We ran r²SCAN on PdCuAu14 in No. 123 and found that its Re(ε) at 633 nm is -8.8 and its imaginary dielectric function ε2(633 nm) is 6.8.

We ran r²SCAN on LaNiSi2 in No. 65 and found that its Re(ε) at 633 nm is 1.5 and its imaginary dielectric function ε2(633 nm) is 22.

When Y3CuZn2 in No. 65 is calculated with r²SCAN, the Re(ε) at 633 nm is 0.29 and the imaginary dielectric function ε2(633 nm) is 14.

When MgAgAu2 in No. 59 is calculated with r²SCAN, the Re(ε) at 633 nm is -21 and the imaginary dielectric function ε2(633 nm) is 7.8.

When Ti2PdP2 in No. 194 is calculated with r²SCAN, the Re(ε) at 633 nm is 0.40 and the imaginary dielectric function ε2(633 nm) is 18.

When Y3Ni4Ga2 in No. 12 is calculated with r²SCAN, the Re(ε) at 633 nm is -3.0 and the imaginary dielectric function ε2(633 nm) is 17.

When SrAu2Si2 in No. 129 is calculated with r²SCAN, the Re(ε) at 633 nm is -4.5 and the imaginary dielectric function ε2(633 nm) is 13.

When SrIn4Sn4 in No. 137 is calculated with r²SCAN, the Re(ε) at 633 nm is -26 and the imaginary dielectric function ε2(633 nm) is 35.

We ran r²SCAN on Cu9Au2Zn in No. 123 and found that its Re(ε) at 633 nm is -11 and its imaginary dielectric function ε2(633 nm) is 6.3.

When body-centered cubic zirconium is calculated with r²SCAN, the Re(ε) at 633 nm is -5.7 and the imaginary dielectric function ε2(633 nm) is 8.7.

We ran r²SCAN on La3CO2 in No. 70 and found that its Re(ε) at 633 nm is 1.9 and its imaginary dielectric function ε2(633 nm) is 4.4.

We ran r²SCAN on Mg5GaAl2 in No. 63 and found that its Re(ε) at 633 nm is -36 and its imaginary dielectric function ε2(633 nm) is 17.

When HfVCr4 in F-43m is calculated with r²SCAN, the Re(ε) at 633 nm is -0.72 and the imaginary dielectric function ε2(633 nm) is 54.

When LaMg9Pt2 in No. 141 is calculated with r²SCAN, the Re(ε) at 633 nm is -13 and the imaginary dielectric function ε2(633 nm) is 14.

We ran r²SCAN on LaRhCuGaSn in P4/nmm and found that its Re(ε) at 633 nm is -6.2 and its imaginary dielectric function ε2(633 nm) is 14.

When YCoRuGa2 in No. 119 is calculated with r²SCAN, the Re(ε) at 633 nm is -1.4 and the imaginary dielectric function ε2(633 nm) is 19.

We ran r²SCAN on Nb3Au in No. 123 and found that its Re(ε) at 633 nm is -2.5 and its imaginary dielectric function ε2(633 nm) is 24.

When IrGe2 in No. 64 is calculated with r²SCAN, the Re(ε) at 633 nm is 2.7 and the imaginary dielectric function ε2(633 nm) is 17.

We ran r²SCAN on Sr2MgAu4In3 in No. 115 and found that its Re(ε) at 633 nm is -13 and its imaginary dielectric function ε2(633 nm) is 14.

We ran r²SCAN on Y2MgZn6 in No. 164 and found that its Re(ε) at 633 nm is -10 and its imaginary dielectric function ε2(633 nm) is 10.

When Hf2CuZn16 in No. 160 is calculated with r²SCAN, the Re(ε) at 633 nm is 5.7 and the imaginary dielectric function ε2(633 nm) is 27.

When ScVMn4 in No. 160 is calculated with r²SCAN, the Re(ε) at 633 nm is 2.9 and the imaginary dielectric function ε2(633 nm) is 27.

We ran r²SCAN on Zr5In6 in Immm and found that its Re(ε) at 633 nm is 0.17 and its imaginary dielectric function ε2(633 nm) is 21.

We ran r²SCAN on SrAgIn in No. 62 and found that its Re(ε) at 633 nm is -5.2 and its imaginary dielectric function ε2(633 nm) is 22.